Computed values

Sn4NiMg [I4/mcm, No. 140]
functional: DFT-r2SCAN
D(E_F): 0.36 per eV per atom